Nb(110) covered by LaOCl(001)
functional: r2SCAN+rVV10
remark: this method missed its lab check
zero-frequency relative permittivity of the film in the normal direction: 10.5